DFT results

When a NbC(100) contact to single-layer HfSe2 is calculated with r²SCAN+rVV10, the unrelaxed work of separation is 0.838 J/m², the spacing is 2.884 Å, the work function of the contact is 3.732 eV and the change of vacuum level on adding the sheet is 1.097 eV.
We ran r²SCAN+rVV10 on a PtTe contact to single-layer PdS2 and found that its unrelaxed work of separation is 0.326 J/m², its spacing is 3.16 Å, its work function of the contact is 4.78 eV and its change of vacuum level on adding the sheet is 0.0813 eV.